Computed values

Crystal & Space group & Functional & N(EF) [per eV per atom] \\
\hline
GaRh2Sc & Fm-3m & r2SCAN & 0.13 \\
Sn8CoCa2 & P4/mmm & r2SCAN & 0.32 \\